Computed values

r2SCAN meta-GGA predicts that Cd2B9N9 (P-6) has a unit cell volume of 882.4 Å³, a number of formula units Z of 4 and a volume per atom of 11.03 Å³.
r2SCAN meta-GGA predicts that Hf2FeIn (P4/mmm, tetragonal) has a unit cell volume of 73.84 Å³ and a number of atoms in the cell of 4.
GGA-PBEsol gives Sc2RuIr (P4/mmm) a cell volume V (4 atoms) of 63.98 Å³ and a volume per atom of 16.00 Å³.
r2SCAN+U gives Lu2Mn3O6 (P-1) a unit-cell volume (11 atoms) of 144.1 Å³.
GGA-PBE predicts that BaFe2HfO6 (R3) has a unit-cell volume (hexagonal axes, Z = 3) of 380.7 Å³ and a volume per atom of 12.69 Å³.
GGA-PBEsol predicts that BaGa2In2O7 (R32, rhombohedral) has a volume of the conventional unit cell (hexagonal axes, 36 atoms) of 714.5 Å³ and a volume per atom of 19.85 Å³.
r2SCAN+rVV10 predicts that CoPdNi2 (P4/mmm) has a conventional cell volume of 47.12 Å³, a number of formula units Z of 1 and a volume per atom of 11.78 Å³.
r2SCANh predicts that Ni2P (P-62m) has a cell volume V (Z = 3) of 96.48 Å³.
r2SCAN meta-GGA predicts that TaV2C (Cmcm, orthorhombic) has a volume of the unit cell of 189.3 Å³ and a number of atoms in the cell of 16.
GGA-PBEsol predicts that CsKCa2Sb2 (P4mm, tetragonal) has a volume of the conventional unit cell of 240.8 Å³ and a number of formula units Z of 1.
HSE06 hybrid DFT gives CsRbLi2BrCl3 (Cm, monoclinic) a volume of the conventional unit cell of 481.8 Å³ and a number of formula units Z of 2.
r2SCAN+U+rVV10 predicts that PbV2Cl6 (P-31m, trigonal) has a conventional cell volume of 221.6 Å³, a number of atoms in the cell of 9 and a volume per atom of 24.62 Å³.
SevenNet-0 (machine-learned potential) predicts that Sr2PdO3 (Immm, orthorhombic) has a unit cell volume (12 atoms) of 186.9 Å³.
r2SCAN+rVV10 gives Ac2GaN3 (Pnma) a unit-cell volume of 401.0 Å³ and a number of formula units Z of 4.
optB88-vdW gives BaCaPH (P63mc) a cell volume (Z = 2) of 215.1 Å³.
BLYP gives V3Ni2 (I4/mmm, tetragonal) a unit cell volume of 127.1 Å³ and a number of atoms in the cell of 10.